Computed values

formula & symmetry & functional & result \\
\hline
CaCu5-type GdCo$_5$ & - & DFT (PBEsol) & volume of the conventional unit cell 79.15 Å³; number of formula units Z 1 \\
alpha-sodium cobalt oxide & - & revPBE & volume of the conventional unit cell (hexagonal axes) 119.1 Å³; number of atoms in the cell 12 \\
CaSnF6 & P312 & DFT (r2SCAN) & volume of the conventional unit cell (Z = 1) 121.9 Å³ \\
NiAs-type nickel(II) telluride & - & MACE-MPA-0 (machine-learned potential) & volume of the conventional unit cell (Z = 2) 74.95 Å³; volume per atom 18.74 Å³ \\
Cu2Co2Al7 & C2/m & BEEF-vdW & volume of the conventional unit cell (Z = 2) 302.3 Å³ \\
CaTiVCoCu & P3m1 & DFT (r2SCAN) & volume of the conventional unit cell 386.4 Å³; number of atoms in the cell 20 \\
O'3-sodium nickelate & - & DFT (PBEsol) & volume of the conventional unit cell (8 atoms) 78.24 Å³; volume per atom 9.780 Å³ \\
wurtzite cadmium telluride & - & DFT (PBEsol) & volume of the conventional unit cell 135.5 Å³; number of formula units Z 2; volume per atom 33.87 Å³ \\
TlSr2CoO5 & P4/mmm & r²SCAN+U & volume of the conventional unit cell (Z = 2) 244.8 Å³; volume per atom 13.60 Å³ \\
Cu$_2$AgInP$_2$O$_8$ & C2/m & MACE-MPA-0 (machine-learned potential) & volume of the conventional unit cell (28 atoms) 364.2 Å³; volume per atom 13.01 Å³ \\
KAg$_3$Br$_4$ & Pm$\bar{3}$m & DFT (PBE) & volume of the conventional unit cell 219.7 Å³; number of atoms in the cell 8 \\
MgLa$_2$SiO$_6$ & I4/m & hybrid DFT (HSE06) & volume of the conventional unit cell 219.3 Å³; number of formula units Z 2 \\
WFeP2 & P63/mmc & DFT (r2SCAN) & volume of the conventional unit cell (Z = 2) 107.5 Å³ \\
hexagonal molybdenum phosphide & - & PET-MAD-S 1.6 (machine-learned potential) & volume of the conventional unit cell (Z = 1) 28.84 Å³; volume per atom 14.42 Å³ \\
MnFe$_2$Co$_4$Pt$_2$ & P3m1 & PET-OMat-S (machine-learned potential) & volume of the conventional unit cell (Z = 1) 113.6 Å³ \\
V$_2$HfCN$_2$ & P3m1 & DFT (PBEsol) & volume of the conventional unit cell (6 atoms) 57.69 Å³ \\
BaSrHg$_2$O$_4$ & C2/m & HSEsol & volume of the conventional unit cell (16 atoms) 341.1 Å³; volume per atom 21.32 Å³ \\
In$_2$PSb & Cm & PET-OMAD-S (machine-learned potential) & volume of the conventional unit cell 473.6 Å³; number of atoms in the cell 16 \\
SnTaMoSe$_6$ & P3m1 & rev-vdW-DF2 & volume of the conventional unit cell (9 atoms) 204.2 Å³; volume per atom 22.69 Å³ \\
ErZn$_5$ & P6/mmm & SevenNet-l3i5 (machine-learned potential) & volume of the conventional unit cell (6 atoms) 102.2 Å³; volume per atom 17.04 Å³ \\
Ba$_3$In$_2$AsP$_3$ & Cm & SevenNet-0 (machine-learned potential) & volume of the conventional unit cell (Z = 2) 557.6 Å³ \\
Hg2Nb2O7 & Fd-3m & DFT (r2SCAN) & volume of the conventional unit cell 1153 Å³; number of atoms in the cell 88 \\
Gd2O2Se & P-3m1 & DFT (r2SCAN) & volume of the conventional unit cell 90.20 Å³; number of formula units Z 1; volume per atom 18.04 Å³ \\
Co21Ir2B6 & Fm-3m & DFT (r2SCAN) & volume of the conventional unit cell 1134 Å³; number of atoms in the cell 116; volume per atom 9.780 Å³ \\